First-principles data

According to DFT-PBEsol, a film, in (010) orientation, of Ni2Pt (~11 Å thick, outermost Ni replaced by Fe) has a mean nearest-neighbour (NN) spacing of 2.520 angstrom, a separation of the outermost nuclei along the surface normal of 9.057 angstrom and a distance from a substituted site to the nearest host atom in the film of 2.492 angstrom.
At the DFT-PBEsol level, MoMn2N (R3m) (ε_biax = +2% in the (11-20) plane, all other strains zero) shows a mean nearest-neighbour (NN) spacing of 2.134 angstrom, a shortest center-to-vertex distance in the N coordination polyhedron of 1.949 angstrom and a maximum first-shell bond length around nitrogen of 2.004 angstrom.
At the DFT-r2SCAN level, Ag2CaLi2Sb2 (R-3m) (with the lattice vectors of Li2CaAg2As2) shows a mean nearest-neighbour (NN) spacing of 2.725 angstrom and a mean distance between the antimony site and the 10 closest atoms of 2.883 angstrom.
At the DFT-r2SCAN level, hafnium monoxide (HfO) (P-62m) (under uniaxial strain of -3% in the [11-20] direction, other dimensions fixed) shows a mean nearest-neighbour (NN) spacing of 2.137 angstrom, a shortest center-to-vertex distance in the O coordination polyhedron of 2.092 angstrom and a maximum first-shell bond length around oxygen of 2.229 angstrom.